First-principles data

1. Sr2IrSn6 (Amm2): r2SCAN E_above_hull 97 meV atom⁻¹, cohesion energy 3.77 eV atom⁻¹, density of states at the Fermi energy 0.50 per eV per atom, unrenormalized Sommerfeld coefficient γ0 10.53 mJ/(mol K²), mass density 6.90 g/cc, ΔEf with SOC -0.405 eV atom⁻¹
2. melt-quenched amorphous Si0.52Al0.28B0.2Ox: r²SCAN+rVV10 (remark: a learned potential made the glass) S_vib(300 K) 1.66 k_B per atom, zero-point energy (ZPE) 106 meV atom⁻¹
3. Co5Si (Cmmm): r2SCAN E_above_hull 23 meV atom⁻¹, cohesion energy 4.85 eV atom⁻¹, density of states at the Fermi energy 0.70 per eV per atom, unrenormalized Sommerfeld coefficient γ0 9.90 mJ/(mol K²), mass density 8.23 g/cc
4. TiTaO4 (I41md): r²SCAN+U isochoric molar heat capacity at 50 K 14.4 J/(mol K), isochoric molar heat capacity at 100 K 42.0 J/(mol K), isochoric molar heat capacity at 200 K 88.2 J/(mol K), isochoric molar heat capacity at 298 K 112.8 J/(mol K), isochoric molar heat capacity at 600 K 138.0 J/(mol K), isochoric molar heat capacity at 1000 K 145.2 J/(mol K)